Calculated properties

| Formula | Space group | Case | observed | Method | Remark | Result |
|---|---|---|---|---|---|---|
| spinel cobalt ferrite | - | at a temperature of 300 K | thermal conductivity = 6.28 W/(m K) (inverse spinel, 298 K, approximate value) | r2SCAN+U | - | lattice component of thermal conductivity (κl) 22 W/(m·K); lattice thermal conductivity κ_pure of isotopically pure material 23 W/(m·K); phonon thermal conductivity for a grain size of 100 nm 9.4 W/(m·K); phonon thermal diffusivity Dph 7.5 mm²/s; constant-volume heat capacity 2.98 MJ/(m³ K); heat-capacity-weighted mean anharmonic linewidth relative to frequency (%) 1.7 |
| MgHfO3 | R-3 | at 600 K | - | r2SCAN | - | lattice component of thermal conductivity (κl) 4.3 W/(m·K); lattice thermal conductivity κ_pure of isotopically pure material 4.3 W/(m·K); phonon thermal conductivity for a grain size of 100 nm 3.0 W/(m·K); phonon thermal diffusivity Dph 1.3 mm²/s; constant-volume heat capacity 3.35 MJ/(m³ K); heat-capacity-weighted mean anharmonic linewidth relative to frequency (%) 4.1 |
| Nd2AlO3N | I4mm | at 300 K | - | r2SCAN | - | lattice component of thermal conductivity (κl) 8.7 W/(m·K); lattice thermal conductivity κ_pure of isotopically pure material 8.8 W/(m·K); phonon thermal conductivity for a grain size of 100 nm 5.8 W/(m·K); phonon thermal diffusivity Dph 3.3 mm²/s; constant-volume heat capacity 2.61 MJ/(m³ K); heat-capacity-weighted mean anharmonic linewidth relative to frequency (%) 2.3 |
| potassium hexafluoroplatinate (K2PtF6) | No. 164 | at a temperature of 300 K | - | r2SCAN | - | lattice thermal conductivity (κl) along [100] 0.94 W/(m·K); b-axis lattice thermal conductivity 0.94 W/(m·K); phonon thermal conductivity parallel to c 0.92 W/(m·K) |
| marcasite iron ditelluride | - | at a temperature of 600 K | - | r2SCAN | - | lattice thermal conductivity (κl) along [100] 9.5 W/(m·K); b-axis lattice thermal conductivity 8.6 W/(m·K); phonon thermal conductivity parallel to c 8.9 W/(m·K) |
| CaMg5Se6 | No. 12 | at a temperature of 300 K | - | r2SCAN | - | lattice thermal conductivity (κl) along [100] 4.0 W/(m·K); b-axis lattice thermal conductivity 2.9 W/(m·K); phonon thermal conductivity parallel to c 3.9 W/(m·K) |
| Cr2HfS4 | No. 12 | at a temperature of 300 K | - | r2SCAN | metallic, and in good metals electrons carry most of the heat; the lattice part leaves out scattering by electrons, so may be too high | lattice thermal conductivity (κl) along [100] 3.0 W/(m·K); b-axis lattice thermal conductivity 3.6 W/(m·K); phonon thermal conductivity parallel to c 2.5 W/(m·K) |
| Eu7Cl2F12 | No. 174 | at a temperature of 300 K | - | r2SCAN | - | lattice component of thermal conductivity (κl) 1.3 W/(m·K); lattice thermal conductivity κ_pure of isotopically pure material 1.3 W/(m·K); phonon thermal conductivity for a grain size of 100 nm 1.1 W/(m·K); phonon thermal diffusivity Dph 0.54 mm²/s; constant-volume heat capacity 2.38 MJ/(m³ K); heat-capacity-weighted mean anharmonic linewidth relative to frequency (%) 5.1 |
| MgVO(AsO4) | No. 19 | at a temperature of 600 K | - | r2SCAN | - | lattice component of thermal conductivity (κl) 1.3 W/(m·K); lattice thermal conductivity κ_pure of isotopically pure material 1.3 W/(m·K); phonon thermal conductivity for a grain size of 100 nm 1.2 W/(m·K); phonon thermal diffusivity Dph 0.43 mm²/s; constant-volume heat capacity 2.96 MJ/(m³ K); heat-capacity-weighted mean anharmonic linewidth relative to frequency (%) 7.9 |
| Ba2SrO3 | Fddd | at 300 K | - | r2SCAN | - | lattice component of thermal conductivity (κl) 2.3 W/(m·K); lattice thermal conductivity κ_pure of isotopically pure material 2.3 W/(m·K); phonon thermal conductivity for a grain size of 100 nm 1.7 W/(m·K); phonon thermal diffusivity Dph 1.2 mm²/s; constant-volume heat capacity 1.93 MJ/(m³ K); heat-capacity-weighted mean anharmonic linewidth relative to frequency (%) 6.5 |
| RbCuO | No. 139 | at a temperature of 300 K | - | r2SCAN | - | lattice component of thermal conductivity (κl) 2.0 W/(m·K); lattice thermal conductivity κ_pure of isotopically pure material 2.0 W/(m·K); phonon thermal conductivity for a grain size of 100 nm 1.5 W/(m·K); phonon thermal diffusivity Dph 1.2 mm²/s; constant-volume heat capacity 1.66 MJ/(m³ K); heat-capacity-weighted mean anharmonic linewidth relative to frequency (%) 3.8 |
| Cs2PdI2Br4 | No. 139 | at a temperature of 300 K | - | r2SCAN+rVV10 | - | lattice component of thermal conductivity (κl) 0.46 W/(m·K); lattice thermal conductivity κ_pure of isotopically pure material 0.46 W/(m·K); phonon thermal conductivity for a grain size of 100 nm 0.43 W/(m·K); phonon thermal diffusivity Dph 0.39 mm²/s; constant-volume heat capacity 1.16 MJ/(m³ K); heat-capacity-weighted mean anharmonic linewidth relative to frequency (%) 7.4 |